formula	symmetry	experimental value	theory	E_f [eV/atom]
Hf2Zr2Al3	P6/mmm	-	r2SCAN meta-GGA	-0.5
indium monobromide (InBr)	Cmcm, no. 63	formation enthalpy = -175 kJ/mol (TlI type)	HSE06+D3	-0.7
KHgSnF6	P1, no. 1	-	r2SCAN meta-GGA	-2.5
MgMnS4	P21/c, no. 14	-	r2SCAN meta-GGA	-0.9